With PBEsol, we obtain for BaBe2ZnB2O6F2 (P-3) (remark: doubtful) a hole effective mass (harmonic mean over directions) of 2.136 m_e.